DFT results

Formula; Symmetry; System; Theory; Result
KHBrI; Pm; -; r²SCAN; "a-axis length 4.872 Å; unit-cell parameter b 4.702 Å; length of lattice vector c 6.885 Å; crystallographic density Dx 2.652 g/cm3; average nearest-neighbor distance 2.179 Å; angle β between the conventional lattice vectors a and c 101.4 °"
Ag2Se2SnTe; Cmc2_1, orthorhombic; at 1.5 gigapascals; HSE; "a-axis length 12.78 Å; unit-cell parameter b 7.556 Å; length of lattice vector c 7.210 Å; crystallographic density Dx 5.914 g/cm3; average nearest-neighbor distance 2.586 Å; min. Ag–1NN distance 2.621 Å"